DFT results

[SevenNet-l3i5 (machine-learned potential)] CaLa2GeO in P4/mmm: conventional cell volume = 120.1 Å³, number of atoms in the cell = 5
[r2SCAN] MnFeRhGa in P-4m2, no. 115: conventional cell volume (8 atoms) = 106.2 Å³, volume per atom = 13.27 Å³
[r²SCAN+rVV10] Tl2ZrI4Cl2 in C2/m, no. 12: conventional cell volume (18 atoms) = 627.7 Å³, volume per atom = 34.87 Å³
[r²SCAN+U] VAs3O9 in Cc, no. 9: conventional cell volume = 713.4 Å³, number of formula units Z = 4
[PBE] Y4SbAsS3 in P-6m2, no. 187: conventional cell volume = 236.0 Å³, number of formula units Z = 1
[PBEsol] CdZnSe2 in R3m, no. 160: conventional cell volume (hexagonal axes) = 302.8 Å³, number of formula units Z = 3
[PBEsol] ScGaN2 in P4/mmm, no. 123: conventional cell volume (4 atoms) = 41.70 Å³, volume per atom = 10.43 Å³
[PET-OMat-S (machine-learned potential)] TiZn6Rh in Fm-3m, no. 225: conventional cell volume = 466.4 Å³, number of formula units Z = 4
[PBE] LiOsRh2 in Imm2, no. 44: conventional cell volume (8 atoms) = 109.3 Å³, volume per atom = 13.66 Å³
[r2SCAN] VNbO4 in I41/a: conventional cell volume (Z = 4) = 242.3 Å³
[PET-MAD-S 1.6 (machine-learned potential)] AgCu2In in Ama2, no. 40: conventional cell volume = 246.1 Å³, number of formula units Z = 4
[HSE06] LiCu2Ni in P4/mmm, no. 123: conventional cell volume = 46.08 Å³, number of formula units Z = 1
[r2SCAN] SrCaCu2Si2 in P-3m1: conventional cell volume = 128.0 Å³, number of formula units Z = 1
[OFR2] PtGaGe in F-43m, no. 216: conventional cell volume = 210.2 Å³, number of formula units Z = 4
[r2SCAN] ZrCuSiAs-type LaZnAsO: conventional cell volume = 152.3 Å³, number of formula units Z = 2, volume per atom = 19.04 Å³
[r²SCAN-L] LaRh2B2C in I4/mmm: conventional cell volume = 157.1 Å³, number of atoms in the cell = 12, volume per atom = 13.09 Å³